First-principles data

Compound & System & Functional & Remark & Mean linear thermal expansion coefficient at 300 K [10⁻⁶/K] & expt. \\
\hline
Si-I & pressurized to 4 GPa & PBE & doubtful & 1.659 & Si (diamond cubic, Fd-3m) at ambient pressure: linear thermal expansion coefficient 2.6 10⁻⁶/K (300 K) \\